Compound	Space group	Case	Method	Bulk elastic modulus [GPa]	lab value
Sc₇GaN₇	P3m1	-	r²SCAN	183	-
Pd₂AgSn	P4/mmm	at the lattice parameters of Pd₂CuSn	PET-OMat-S (machine-learned potential)	189	-
Cu₂NiGeS₄	C2	-	r²SCAN	84	-
BaMn₂P₂	I4/mmm	-	r²SCAN	55	-
MgTiRuIr	F4̄3m	-	r²SCAN	198	-
Ca₃MgAu₄	P4/mmm	-	r²SCAN	62	-
Co4HfTaSi4	Cmmm	-	MACE-MPA-0 (machine-learned potential)	205	-
LaNi₂Si	Pmmn	-	PET-OMat-S (machine-learned potential)	92	-
MgZrZn4	P6/mmm	-	r²SCAN	80	-
C₁₄H₁₂CdO₈S	P2/c	-	r2SCAN+rVV10	18	-
bayerite ATH	-	-	r2SCAN+rVV10	63	Al(OH)3 (phase not stated): bulk modulus = 49 GPa
AgC6F5	Cmcm	-	r2SCAN+rVV10	20	-
Cu₂MoO₄(SeO₃)	P2₁/c	-	r2SCAN+rVV10	63	-
Ba₅Al₅Pb	P6̄m2	-	r²SCAN	31	-
Y2RhIr4B4	Fmmm	-	r²SCAN	221	-
Li₄Ni₃Ti₃Nb₂O₁₆	Cm	-	r2SCAN+U	137	-
Mn₂WO₅	C2/c	-	r2SCAN+U	148	-
TaAgGa₂	P4/mmm	-	r²SCAN	145	-
SrYAg₂	P4/mmm	-	r²SCAN	45	-
Sc4PTe2S	P2/m	-	r²SCAN	83	-
Sc₂ZrGaC	P4/mmm	-	MACE-MPA-0 (machine-learned potential)	109	-
CoIrAl₂	P4/mmm	-	r²SCAN	217	-
Pd₂CuAu₃In₃	P6̄2m	-	r²SCAN	124	-
CuNbF₈	P1̄	-	r2SCAN+rVV10	25	-